| Compound | Space group | Method | Result |
|---|---|---|---|
| UNpSe5 | P42mc | r²SCAN+rVV10 | volume of the conventional unit cell 322.8 Å³; number of formula units Z 2 |
| hexagonal Sc₂TeSe | P6̄m2, #187 | SCAN | volume of the conventional unit cell 91.90 Å³; number of atoms in the cell 4; volume per atom 22.97 Å³ |